Computed values

Calculations on SrIn₂N₂ in P6₃/mmc, no. 194 with r²SCAN+D3(BJ)+SOC yield a conventional cell volume (10 atoms) of 173.4 Å³.